Computed values

r²SCAN gives monoclinic CsCuFe2Se4 in P2 a total magnetic moment of 0.00 μB/formula unit. r²SCAN predicts that Ti4Mn3Fe in P4/mmm has a total magnetic moment of 2.78 μB/formula unit. HSEsol predicts that tetragonal CaMgTe2 in I-42d has a total magnetic moment of 0.00 μB/formula unit. r²SCAN gives trigonal SrMn2P2 in P-3m1 (remark: other calculations of this phase find no net moment) a total magnetic moment of 5.11 μB/formula unit. TASK gives MnFe2Co3 in P2/m (remark: another spin order may be lower) a total magnetic moment of 13.93 μB/formula unit. r²SCAN gives Zr5Ru4Si in P4/mmm a total magnetic moment of 0.00 μB/formula unit. r²SCAN predicts that orthorhombic caesium graphite in Fddd has a total magnetic moment of 0.00 μB/formula unit. r²SCAN gives Y2Fe3Si in P63/mmc a total magnetic moment of 0.00 μB/formula unit. PBE predicts that CrB3O6 in Ibam has a total magnetic moment of 0.00 μB/formula unit. r²SCAN gives monoclinic KNaMg3O4 in Cm a total magnetic moment of 0.00 μB/formula unit. vdW-DF-cx gives B2 MnZn in Pm-3m a total magnetic moment of 0.00 μB/formula unit. r²SCAN+rVV10 gives orthorhombic calcium magnesium silicide in Pnma a total magnetic moment of 0.00 μB/formula unit. HSE06 predicts that orthorhombic Na2PtSe2 in Cmc21 has a total magnetic moment of 0.00 μB/formula unit. r²SCAN gives Fe53Rh in R32 a total magnetic moment of 147.49 μB/formula unit. r²SCAN gives trigonal GeRuO3 in P-3m1 (remark: the magnetic order is undecided) a total magnetic moment of 0.64 μB/formula unit. PBEsol predicts that Mn2SbPb in P-6m2 (remark: other calculations of this phase find no net moment) has a total magnetic moment of 6.35 μB/formula unit. r²SCAN gives LiMg2Ga in Fm-3m a total magnetic moment of 0.00 μB/formula unit. optB86b-vdW gives NbBO4 in I41/amd a total magnetic moment of 0.00 μB/formula unit. r²SCAN+U gives tetragonal iron(III) oxyfluoride in I41/a a total magnetic moment of 0.00 μB/formula unit. r²SCAN gives cubic Ni5S8 in F-43m (remark: the magnetic order is undecided) a total magnetic moment of 0.05 μB/formula unit. r²SCAN gives tetragonal TiCoPt2 in P4/mmm a total magnetic moment of 0.00 μB/formula unit. r²SCAN gives tetragonal GdNi2GeSi in I4mm a total magnetic moment of 0.00 μB/formula unit. r²SCANh gives tetragonal lithium tellurate in P4122 a total magnetic moment of 0.00 μB/formula unit. PBEsol predicts that tetragonal LaIr4B4 in P42/n has a total magnetic moment of 0.00 μB/formula unit. PBE predicts that 2H-carborundum has a total magnetic moment of 0.00 μB/formula unit. r²SCAN+rVV10 predicts that monoclinic ZrRu2O7 in P21 has a total magnetic moment of 0.00 μB/formula unit. HSE06 predicts that ZnReF6 in R-3 (remark: other calculations of this phase find no net moment) has a total magnetic moment of 3.00 μB/formula unit. r²SCAN+U gives monoclinic SrFe2O4 in P21/c a total magnetic moment of 0.00 μB/formula unit. WC gives Mn2Ge in P63/mmc (remark: other calculations of this phase find no net moment) a total magnetic moment of 3.93 μB/formula unit. r²SCAN+rVV10 gives trigonal BaMn2Bi2 in P-3m1 a total magnetic moment of 0.00 μB/formula unit. r²SCAN+rVV10 predicts that orthorhombic Fr5BiH2 in Cmmm has a total magnetic moment of 0.00 μB/formula unit. r²SCAN+rVV10 gives MgPt2Ga2 in P-3m1 a total magnetic moment of 0.00 μB/formula unit.